Simulation summary

[DFT (r2SCAN)] Ca3Cm2Sb3O14 in P-1, 121Sb Mössbauer spectrum: site-averaged isomer shift δIS (rel. to InSb) = 8.24 mm/s
[DFT (r2SCAN)] monoclinic Hf2Ni2InSb in Pm, #6, 121Sb Mössbauer effect: site-averaged isomer shift δIS (rel. to InSb) = 2.82 mm/s
[r²SCAN+rVV10] tetragonal La4Pd3Sb8 in P-4m2, #115, 121Sb Mössbauer effect: site-averaged isomer shift δIS (rel. to InSb) = -0.18 mm/s
[r²SCAN+rVV10] monoclinic Sb2O3 in C2/m, #12, 121Sb Mössbauer effect: site-averaged isomer shift δIS (rel. to InSb) = -2.94 mm/s
[r²SCAN+rVV10] SbSCl9 in C2/m, 121Sb Mössbauer spectrum: site-averaged isomer shift δIS (rel. to InSb) = 4.69 mm/s
[r²SCAN+rVV10] tetragonal Ce2PdCuSb4 in P-4m2, #115, 121Sb Mössbauer effect: site-averaged isomer shift δIS (rel. to InSb) = 0.08 mm/s
[DFT (r2SCAN)] monoclinic BaCu3Sb2 in C2/m, #12, 121Sb Mössbauer effect: site-averaged isomer shift δIS (rel. to InSb) = 0.88 mm/s
[DFT (r2SCAN)] tetragonal LiBa2Cu3Sb4 in P-4m2, #115, 121Sb Mössbauer effect: site-averaged isomer shift δIS (rel. to InSb) = 0.11 mm/s
[r²SCAN+rVV10] tetragonal Sr2Au4GeSb3 in P-4m2, #115, 121Sb Mössbauer effect: site-averaged isomer shift δIS (rel. to InSb) = 0.25 mm/s
[DFT (r2SCAN)] tetragonal La2RuRh3Sb4 in P-4m2, #115, 121Sb Mössbauer effect: site-averaged isomer shift δIS (rel. to InSb) = 1.77 mm/s